Simulation summary

At the r2SCAN meta-GGA level, the (010) facet of Ca1 O4 Zn3 (Pmn21) shows a surface energy σ of 0.9 J m-2.